At the r2SCAN level, LaWO4Cl in Pnma shows an electron Frohlich coupling of 5.87 and a mean longitudinal polar phonon of 42 meV. According to r²SCAN+U, MnTaO₃F in P-1, no. 2 has an electrons per atom (filled shells, F 2p) of 5.7 and a band centre from the valence band top (filled shells, F 2p) of -4.91 eV. According to r²SCAN with spin–orbit coupling, Mo4Co2C in Fd-3m has an orbital moments (spins along a, Co) of 0.040 μB. At the r²SCAN+U level, PuV₃O₉ in C2/c, no. 15 shows a density of 3.59 g/cm³. At the r²SCAN+rVV10 with HSE06 band edges level, F-43m CdS(110) on F-43m GaSb(110) shows a valence offset (film less substrate) of -1.93 eV and a conduction offset (film less substrate) of -0.434 eV. At the PBE level, RbSn₂Br₅ in I4/mcm, no. 140 shows a formation energy of -1.05 eV per atom. At the r2SCAN level, Hg₅O₄Br₂ in Ibam, no. 72 shows a bulk modulus of 53 GPa. At the r2SCAN level, CaLaCuSi₃ in Fmmm, no. 69 shows an electrons per atom (filled shells, La 5d) of 2.3, a band centre from the Fermi level (filled shells, La 5d) of -2.55 eV, an electrons per atom (filled shells, La 4f) of 0.2, a band centre from the Fermi level (filled shells, La 4f) of -2.07 eV, an electrons per atom (filled shells, Cu 3d) of 9.7 and a band centre from the Fermi level (filled shells, Cu 3d) of -3.77 eV.